{"formula": "monoclinic Y2Te3", "sg": "P21/m, #11", "xc": "r²SCAN+rVV10", "distance to the next valence band [eV]": 0.01}
{"formula": "cubic Fe4NbZr", "sg": "F-43m, #216", "xc": "PBEsol", "remark": "the magnetic order is undecided", "largest atomic moment [μB]": 1.53, "magnetisation [T]": 0.77, "size of the spin polarisation at Fermi level [%]": 36, "lead of parallel spins over the best other order [meV per magnetic atom]": 3}